When Ta4WNb [P4/mmm] is calculated with PET-MAD-S 1.6 (machine-learned potential), the conventional cell volume is 106.2 Å³ and the number of atoms in the cell is 6.

We ran r2SCAN on orthorhombic Pd3Cu2Au3 [Pmmm, orthorhombic] and found that its unit cell volume is 121.0 Å³ and its number of atoms in the cell is 8.

When orthorhombic In2AsSb [Pmn21, orthorhombic] is calculated with r2SCAN, the cell volume is 253.9 Å³ and the number of formula units Z is 2.

We ran r²SCAN+rVV10 on trigonal LiPd2Au9 [P-3m1, trigonal] and found that its unit-cell volume (12 atoms) is 197.0 Å³ and its volume per atom is 16.42 Å³.

We ran PET-OMat-S (machine-learned potential) on tetragonal NaMnBi [P4/nmm, tetragonal] and found that its conventional cell volume (6 atoms) is 162.9 Å³.

When trigonal Ga2PBi [P3m1, trigonal] is calculated with PET-OMAD-S (machine-learned potential), the unit-cell volume (Z = 1) is 101.6 Å³.

We ran PBE on hexagonal LiMnSe2 [P-6m2, hexagonal] and found that its unit cell volume (Z = 1) is 86.68 Å³.

When B19′ NiTi is calculated with PBEsol, the unit cell volume (Z = 2) is 52.98 Å³ and the volume per atom is 13.25 Å³.